Ag2Cr3SbS8 (R-3m) was studied in r2SCAN meta-GGA, where its CV,m at 50 K equals 69 J/(mol K), its CV,m at 100 K equals 168 J/(mol K), its CV,m at 200 K equals 277 J/(mol K), its CV,m at 298 K equals 312 J/(mol K), its CV,m at 600 K equals 340 J/(mol K) and its CV,m at 1000 K equals 346 J/(mol K).

Within r2SCAN+U, MgMn2(BO3)2 (R-3) is found to have a CV,m at 50 K of 21 J/(mol K), a CV,m at 100 K of 70 J/(mol K), a CV,m at 200 K of 140 J/(mol K), a CV,m at 298 K of 180 J/(mol K), a CV,m at 600 K of 236 J/(mol K) and a CV,m at 1000 K of 258 J/(mol K).